## film of Fm3̄m Au(100) on I4/mmm Rb₂CaH₄(001)
r2SCAN+rVV10 results
minimum atom–atom distance between film and substrate: 1.79 Å
interface dipole Δ: 3.97 eV

## MnNi₃Zn₂ (P3̄m1), (101̄0) surface plane, 3.5 Å slab
HSE12 results
remark: doubtful: the result may have an error that comes from the set-up or the analysis
largest local spin magnetic moment μ_spin: 4.201 μB

## H₃InO₃ (R3̄)
r2SCAN + spin-orbit coupling results
valence-band spin splitting: 0.00 meV
valence-band spin-splitting coefficient α: 0.00 eV Å
energy separation of the spin-split conduction bands: 0.00 meV
coefficient α of the linear-in-k spin splitting in the conduction band: 0.00 eV Å

## CsLiRhF6 (P312)
r²SCAN results
E_form: -2.42 eV atom⁻¹